Simulation summary

Within HSE06@PBE, the (010) surface of InGaAlAs3 (space group Cm) (4.1 Å film) is found to have a CBM depth below vacuum of 3.39 eV.
Within r2SCAN, of the electrons alone, at long wavelengths, MgGeTe2 (space group R-3m, No. 166) is found to have a Δn of 0.391 and a n of 4.040.
Within PET-MAD-S 1.6 (machine-learned potential), WSiAs (space group P4/nmm, No. 129) is found to have an elastic stiffness coefficient c44 of 101.7 GPa, a ν_VRH of 0.288, a longitudinal acoustic velocity (polycrystalline average) of 5.187 km s⁻¹, a S-wave velocity of the polycrystalline material of 2.829 km s⁻¹ and a Debye temperature from elastic wave velocities of 378.6 K.
CaC2-I (space group I4/mmm) was studied in HSE06@PBE, where its computed band-gap energy equals 2.61 eV.
Within DFT (r2SCAN), MgCoH3 (space group Pm-3m) (start: r²SCAN) is found to have an energy gap Eg of the r²SCAN calculation used as input to G₀W₀ of 1.28 eV.
C15 LaPt2 (space group Fd-3m, No. 227) was studied in DFT-PBEsol (remark: without LO-TO splitting), where its maximum zone-center phonon frequency (no LO-TO splitting) equals 208 1/cm.
Within PET-OMat-S (machine-learned potential), In5AlAs6 (space group Cm) (-1.5% uniaxial strain along [100]) is found to have a strain energy of 1.453 meV per atom and a uniaxial stress (+ tensile, − compressive) of -1.132 GPa.
Within DFT-r2SCAN, IrSn (space group P213, No. 198) is found to have a crystallographic density Dx of 14.83 g/cm³, a cohesive energy of 5.26 eV per atom and a DOS(EF) of 0.16 per eV per atom.
Within r2SCAN+rVV10, Ta2O4IBr (space group Amm2) is found to have a crystallographic density Dx of 7.27 g/cm³, an E_compound − E_competing phases of 2 meV per atom and a cohesive energy of 6.33 eV per atom.
HfMoCO (space group P3m1, No. 156) (on the lattice of HfMoCN) was studied in DFT-r2SCAN, where its phonon contribution to the basal-plane electrical resistivity at 300 K equals 57.44 μΩ cm, its phonon-induced electrical resistivity in the c direction at 300 K equals 662.1 μΩ cm and its electron MFP at 300 K equals 3.613 nm.
YScGa2N4 (space group P4mm, No. 99) was studied in DFT-PBE, where its computed minimum direct energy gap equals 0.526 eV.
Within DFT (LDA), SnSi5 (space group I-4m2, No. 119) is found to have a bulk modulus K of 84 GPa.